First-principles data

Crystal  Symmetry  Case  Method  Remark  Result
rhombohedral CoFe3Sc2  #166  -  r²SCAN  -  ħω_p (intraband, unscreened) 3.65 eV; first (lowest) plasmon energy 9.05 eV; negative of the ratio of the real to the imaginary part of the permittivity at 633 nm 0.31; percentage of solar radiation absorbed by an opaque slab 40 %; T_vis of a 10 nm film 23 %; width of the energy range where the principal components of Re ε differ in sign 0.00 eV
cubic IrVTaTi  #216  -  r²SCAN  -  magnetisation μ0M 0.18 T; electron spin polarisation at εF -83 %
monoclinic SbS2  #12  -  r2SCAN+rVV10  -  volume per atom 23.3 Å^3/atom
F-43m AlSb(110) on P-3m1 ZrS2(0001)  -  -  r2SCAN+rVV10 with HSE06 band edges  -  VBO (film − the substrate) 0.859 eV; CBO (film − the substrate) 0.742 eV
Sm3Cu3Sb4  I-43d  at 600 K  r²SCAN  -  median phonon mean free path for heat conduction 16 nm; v_median of heat-carrying phonons 2.3 km s⁻¹; κ-weighted median phonon relaxation time 5.5 ps
tetragonal Ni3Fe2V  #123  -  MACE-MPA-0 (machine-learned potential)  -  Hill shear modulus 92.93 GPa; polycrystalline Young's modulus (Hill) 241.2 GPa; second-order elastic constant C11 328.6 GPa; second-order elastic constant C12 97.80 GPa; second-order elastic constant C13 146.0 GPa; second-order elastic constant C33 363.1 GPa
SrCuSb  P63/mmc  Li on Sr's site  r2SCAN+rVV10 with HSE06 band edges  -  ε(0/−1) − Ev 0.01 eV; Ec − ε(0/−1) 0.40 eV
rhombohedral InSb2Se  #160  -  r2SCAN+rVV10  -  mean atoms-in-molecules (AIM) charge on In 0.77 e; mean atoms-in-molecules (AIM) charge on Sb 0.01 e; mean atoms-in-molecules (AIM) charge on Se -0.79 e
tetragonal Bi2Ba5OSe  #123  mobile electrons  HSE06 with spin–orbit coupling  -  maximum S²σ/τ at 300 K for abs(S) ≥ 100 μV/K 2.3 ×10¹⁰ W/(m K² s)
cubic Ca4P6N12S  #217  -  r²SCAN  -  stiffness coefficient c11 214 GPa; stiffness coefficient c12 114 GPa; stiffness coefficient c44 66.0 GPa
trigonal Al2GaScN4  #156  at 1.5 gigapascals  PBEsol  -  volume per atom 11.5 Å^3/atom
tetragonal Ni2B  #140  (001)-plane biaxial strain: +2%  PET-MAD-S 1.6 (machine-learned potential)  without LO-TO splitting  top zone-centre optical mode 454 cm-1
Y2WCrSi2C  Cm  -  r²SCAN  -  bulk modulus 134 GPa
amorphous hafnium magnesium lanthanum oxide (Hf0.85Mg0.1La0.05O1.875)  -  -  r2SCAN+rVV10  a learned potential made the glass  density 8.96 g/cm3
CuZrTiSe4  Imma  -  r²SCAN  -  Vzz(Cu) -1.11 ×10²¹ V/m²; ηQ(Cu) 0.81; magnitude of e²qQ/h at the Cu site 5.88 MHz; frequency of the uppermost Cu NQR line 3.25 MHz; Vzz(Zr) 1.96 ×10²¹ V/m²; ηQ(Zr) 0.31
orthorhombic Cs2Se2  #55  -  r2SCAN+rVV10  -  effective mass of electrons 1.30 m0